DFT results

AgCaSb (space group No. 186) by MGGAC -> calculated band gap 0.56 eV
In2SrP2 (space group No. 194), (10-11)-oriented surface by r²SCAN+rVV10 (remark: may be polar) -> E_surf 0.95 J m-2
C13H21NO4S (space group No. 5) by r²SCAN+rVV10 -> per-atom electron population of the occupied C(2p) states 2.9, barycentre of the filled part of the C 2p band referenced to the valence band edge Ev -4.40 eV, per-atom electron population of the occupied H(1s) states 0.7, barycentre of the filled part of the H 1s band referenced to the valence band edge Ev -4.99 eV, per-atom electron population of the occupied O(2p) states 4.7, barycentre of the filled part of the O 2p band referenced to the valence band edge Ev -3.41 eV
Ba4GeP (space group No. 141) by r²SCAN -> per-atom electron population of the occupied Ba(5p) states 6.0, band center ε_5p − EF of occupied Ba states -14.45 eV, per-atom electron population of the occupied Ge(4s) states 1.7, band center ε_4s − EF of occupied Ge states -7.37 eV, per-atom electron population of the occupied Ge(4p) states 4.3, band center ε_4p − EF of occupied Ge states -1.15 eV
Y8C4O3 (space group C2/m) by r²SCAN -> incompressibility 122 GPa
SrZnAl2O5 (space group C2) by r²SCAN -> lowest zone-center optical phonon frequency (negative if imaginary) 31.26 cm^-1, average high-frequency dielectric constant 3.318, long-wavelength index of refraction (isotropic average) 1.822
YCo2Ga5 (space group Immm) by r²SCAN -> mean imaginary part of the interband dielectric function from 800 to 2500 nm 33
alpha-cristobalite-type BeF2 by r²SCAN -> maximum phonon frequency 994 cm^-1, highest zone-center longitudinal optical phonon frequency 994 cm^-1, arithmetic mean of the phonon frequencies 464 cm^-1, equivalent Debye temperature for the first phonon frequency moment 890 K, largest phonon DOS gap 67 cm^-1, vibrational zero-point energy 86.3 meV/atom; vs measured: BeF2 (amorphous): Debye temperature 390 K (low-temperature limit)